{"compound": "Co2NiIr3", "space_group": "No. 65", "method": "r²SCAN", "energy above the convex hull [meV/atom]": 74, "E_coh per atom [eV/atom]": 5.85, "Fermi-level density of states [per eV per atom]": 0.91, "unrenormalized Sommerfeld coefficient γ_0 [mJ/(mol K²)]": 12.78, "density ρ [g/cm^3]": 16.57, "energy of formation including the spin-orbit interaction [eV/atom]": 0.050}
{"compound": "Ba2Ag5Ga4", "space_group": "No. 69", "method": "r²SCAN", "energy above the convex hull [meV/atom]": 72, "E_coh per atom [eV/atom]": 2.96, "Fermi-level density of states [per eV per atom]": 0.53, "unrenormalized Sommerfeld coefficient γ_0 [mJ/(mol K²)]": 13.8, "density ρ [g/cm^3]": 7.11}
{"compound": "YZrNbN3", "space_group": "No. 11", "method": "r²SCAN", "energy above the convex hull [meV/atom]": 42, "E_coh per atom [eV/atom]": 6.82, "Fermi-level density of states [per eV per atom]": 0.29, "unrenormalized Sommerfeld coefficient γ_0 [mJ/(mol K²)]": 4.14, "density ρ [g/cm^3]": 7.02}
{"compound": "AuAs2", "space_group": "No. 15", "method": "r²SCAN", "energy above the convex hull [meV/atom]": 5, "E_coh per atom [eV/atom]": 3.09, "Fermi-level density of states [per eV per atom]": 0.39, "unrenormalized Sommerfeld coefficient γ_0 [mJ/(mol K²)]": 2.73, "density ρ [g/cm^3]": 8.78, "energy of formation including the spin-orbit interaction [eV/atom]": -0.036}
{"compound": "NiSn2", "space_group": "P-1", "method": "r²SCAN", "energy above the convex hull [meV/atom]": 89, "E_coh per atom [eV/atom]": 3.78, "Fermi-level density of states [per eV per atom]": 0.48, "unrenormalized Sommerfeld coefficient γ_0 [mJ/(mol K²)]": 3.39, "density ρ [g/cm^3]": 8.06, "energy of formation including the spin-orbit interaction [eV/atom]": -0.047}
{"compound": "CuZnSe2", "space_group": "No. 156", "method": "r²SCAN", "energy above the convex hull [meV/atom]": 50, "E_coh per atom [eV/atom]": 3.08, "Fermi-level density of states [per eV per atom]": 0.46, "unrenormalized Sommerfeld coefficient γ_0 [mJ/(mol K²)]": 4.36, "density ρ [g/cm^3]": 5.56}
{"compound": "LiPd5Tl2", "space_group": "No. 139", "method": "r²SCAN", "energy above the convex hull [meV/atom]": 12, "E_coh per atom [eV/atom]": 3.61, "Fermi-level density of states [per eV per atom]": 0.41, "unrenormalized Sommerfeld coefficient γ_0 [mJ/(mol K²)]": 7.76, "density ρ [g/cm^3]": 11.98, "energy of formation including the spin-orbit interaction [eV/atom]": -0.332}
{"compound": "TiPdCuIn", "space_group": "No. 216", "method": "r²SCAN", "energy above the convex hull [meV/atom]": 13, "E_coh per atom [eV/atom]": 4.17, "Fermi-level density of states [per eV per atom]": 0.48, "unrenormalized Sommerfeld coefficient γ_0 [mJ/(mol K²)]": 4.52, "density ρ [g/cm^3]": 8.80}
{"compound": "HfNbGeC", "space_group": "No. 164", "method": "r²SCAN", "energy above the convex hull [meV/atom]": 55, "E_coh per atom [eV/atom]": 6.81, "Fermi-level density of states [per eV per atom]": 0.35, "unrenormalized Sommerfeld coefficient γ_0 [mJ/(mol K²)]": 3.32, "density ρ [g/cm^3]": 9.80, "energy of formation including the spin-orbit interaction [eV/atom]": -0.741}
{"compound": "Sr2Pt5B4", "space_group": "C2/m", "method": "r²SCAN", "energy above the convex hull [meV/atom]": 77, "E_coh per atom [eV/atom]": 5.78, "Fermi-level density of states [per eV per atom]": 0.22, "unrenormalized Sommerfeld coefficient γ_0 [mJ/(mol K²)]": 5.6, "density ρ [g/cm^3]": 11.65, "energy of formation including the spin-orbit interaction [eV/atom]": -0.600}
{"compound": "V4Cr2Zn3C3", "space_group": "No. 15", "method": "r²SCAN", "energy above the convex hull [meV/atom]": 132, "E_coh per atom [eV/atom]": 4.70, "Fermi-level density of states [per eV per atom]": 0.33, "unrenormalized Sommerfeld coefficient γ_0 [mJ/(mol K²)]": 9.5, "density ρ [g/cm^3]": 6.35}
{"compound": "Y2Cu2Si3", "space_group": "No. 63", "method": "r²SCAN", "energy above the convex hull [meV/atom]": 41, "E_coh per atom [eV/atom]": 4.99, "Fermi-level density of states [per eV per atom]": 0.21, "unrenormalized Sommerfeld coefficient γ_0 [mJ/(mol K²)]": 3.50, "density ρ [g/cm^3]": 5.38}
{"compound": "CeTcIrSi2", "space_group": "No. 119", "method": "r²SCAN", "energy above the convex hull [meV/atom]": 0.0, "E_coh per atom [eV/atom]": 6.29, "Fermi-level density of states [per eV per atom]": 0.74, "unrenormalized Sommerfeld coefficient γ_0 [mJ/(mol K²)]": 8.70, "density ρ [g/cm^3]": 9.29, "energy of formation including the spin-orbit interaction [eV/atom]": -0.949}
{"compound": "K4Cu3Br10", "space_group": "No. 139", "method": "r2SCAN+U+rVV10", "energy above the convex hull [meV/atom]": 40, "Fermi-level density of states [per eV per atom]": 0.30, "unrenormalized Sommerfeld coefficient γ_0 [mJ/(mol K²)]": 11.9, "density ρ [g/cm^3]": 4.09}
{"compound": "KNaAl2Si2", "space_group": "No. 99", "method": "r²SCAN", "energy above the convex hull [meV/atom]": 13, "E_coh per atom [eV/atom]": 3.21, "Fermi-level density of states [per eV per atom]": 0.16, "unrenormalized Sommerfeld coefficient γ_0 [mJ/(mol K²)]": 2.22, "density ρ [g/cm^3]": 2.04}
{"compound": "CrAgAu6", "space_group": "P4/mmm", "method": "r²SCAN", "energy above the convex hull [meV/atom]": 12, "E_coh per atom [eV/atom]": 3.43, "Fermi-level density of states [per eV per atom]": 0.28, "unrenormalized Sommerfeld coefficient γ_0 [mJ/(mol K²)]": 5.20, "density ρ [g/cm^3]": 16.15, "energy of formation including the spin-orbit interaction [eV/atom]": -0.068}